Calculated properties

monoclinic Ir$_{2}$Sr$_{3}$O$_{7}$ (P2/c, monoclinic) by r²SCAN => formation energy of a surface O vacancy 3.50 eV
ScMoO2 (C2/c) by r2SCAN+U => formation energy of a surface O vacancy 5.96 eV
La19Ni11O40 (P1), element: O by r2SCAN+U => formation energy of a surface O vacancy 2.88 eV